DFT results

tetragonal Mo$_{2}$RhCo (space group P4/mmm, no. 123)
functional: r2SCAN
cell volume (4 atoms): 54.37 Å³